Simulation summary

With DFT (PBEsol), we obtain for rock-salt SrTe [Fm-3m] a cell volume V of 289.4 Å³, a number of formula units Z of 4 and a volume per atom of 36.17 Å³. With r2SCAN+rVV10, we obtain for CoPt2Sn [P4/mmm] (remark: not the ground state) a cell volume of 61.06 Å³ and a number of formula units Z of 1. Calculations on rhombohedral Ba4Pd4Li3AuZn4 [R3m, rhombohedral] with BEEF-vdW yield a volume of the conventional unit cell (hexagonal axes, Z = 3) of 1230 Å³. With HSE06 hybrid DFT, we obtain for TaIrSn [F-43m] a unit cell volume (12 atoms) of 235.7 Å³.